DFT results

HSEsol gives TiV₃CN₃ (Pm3̄m, No. 221) (remark: without LO-TO splitting) a highest phonon wavenumber at q = 0 (without LO–TO splitting) of 638 cm^-1.

SevenNet-l3i5 (machine-learned potential) gives Li2BaSnO4 (I-42m) (remark: without LO-TO splitting) a highest phonon wavenumber at q = 0 (without LO–TO splitting) of 591 cm^-1.

DFT-HSE06 predicts that L12 NbRu₃ (Pm3̄m, No. 221) (-0.8% equibiaxial strain in (111)) (remark: without LO-TO splitting) has a highest phonon wavenumber at q = 0 (without LO–TO splitting) of 214 cm^-1.

DFT-PBEsol gives InSnSb (P6₃mc, No. 186) (remark: without LO-TO splitting) a highest phonon wavenumber at q = 0 (without LO–TO splitting) of 133 cm^-1.